DFT results

Calculations on the B2 HoRh(111)/monoclinic MoO2(010) interface with r2SCAN+rVV10 yield a work of separation of 2.45 J/m^2, a shortest nearest-neighbor distance across the interface of 2.07 Å and a work function difference (HoRh minus MoO2) of -2.08 eV.

Calculations on the hexagonal MoTe2(0001)/tetragonal MgF2(100) interface with r2SCAN+rVV10 yield a work of separation of 0.231 J/m^2, a shortest nearest-neighbor distance across the interface of 3.32 Å and a dipole potential step across the interface of -0.280 eV.

With r2SCAN+rVV10, we obtain for R-3m RbDyS2(10-14) on P-3m1 Ag2BaS2(10-11) a work of separation of 0.67 J/m^2, a shortest nearest-neighbor distance across the interface of 2.56 Å and a dipole potential step across the interface of -0.08 eV.

With r2SCAN+rVV10, we obtain for Mo(110) on top of LaScO3(100) (remark: this method failed a lab check: a work of adhesion's change between two substrates) a work of separation of 1.98 J/m^2, a work of adhesion W_ad (at most 2γ_metal) of 1.98 J/m^2 and a wetting angle of 114 deg.